Computed values

crystal, space group, case, method, result
monoclinic Ba2 Nb2 O7, "C2/m, no. 12", [010] axis strained uniaxially by -3%, DFT (LDA), strain-induced change in total energy 0.665 meV per atom; uniaxial stress σ (positive in tension) -0.332 GPa
monoclinic C2 Cd1 Na1 O6, "C2/c, no. 15", -, DFT-HSE06, computed energy gap for one spin direction 5.87 eV
tetragonal Cu2 Eu1 Si2, "I4/mmm, no. 139", -, LDA (VWN), density of electronic states g(E) within roughly 0.2 eV on either side of the Fermi level 1.026 states/eV per atom; spin polarization around the Fermi energy 68.63 %; maximum local spin moment 6.535 Bohr magnetons
trigonal Br6 In1 Sc1 Sn1, "P312, no. 149", -, r2SCAN+rVV10, in-plane electron effective mass m*ab 10 m0; electron effective mass along [001] 2.7 m0
CsErP2O7, P21/c, -, DFT-r2SCAN, rms displacement of Cs along the a axis at 298 K 0.142 Å; u_rms(Cs) along b at 298 K 0.159 Å; root-mean-square displacement of cesium along the c axis at 298 K 0.139 Å; rms displacement of Er along the a axis at 298 K 0.080 Å; u_rms(Er) along b at 298 K 0.072 Å; root-mean-square displacement of erbium along the c axis at 298 K 0.081 Å
monoclinic C₂H₈MgN₂O₄Te₂, "P2₁/c, no. 14", P = 8 GPa, r2SCAN50, computed Eg^dir 5.663 eV
tetragonal Co2 Mg1 Sc2, "P4/m, no. 83", -, DFT-r2SCAN, average atomic basin volume of scandium from Bader analysis 11.9 Å3; average atomic basin volume of magnesium from Bader analysis 8.7 Å3; average atomic basin volume of cobalt from Bader analysis 27.2 Å3
orthorhombic Al3 Cu1 Ru2, "Cmmm, no. 65", -, LDA (VWN), computed band gap Eg 0.00 eV